With r²SCAN+U, we obtain for La2VO5 (space group I41/amd) a conventional cell volume of 580.5 Å³ and a number of formula units Z of 4.
Calculations on Cl9 Hf2 Rb1 (space group P2/c) with r²SCAN+rVV10 yield a conventional cell volume (Z = 2) of 659.0 Å³ and a volume per atom of 27.46 Å³.
Calculations on Mg3B6C8 (space group C2221) with r2SCAN meta-GGA yield a conventional cell volume (Z = 4) of 639.9 Å³.
Calculations on S1 Se1 Zr1 (space group P3m1) with DFT-LDA yield a conventional cell volume (3 atoms) of 66.86 Å³.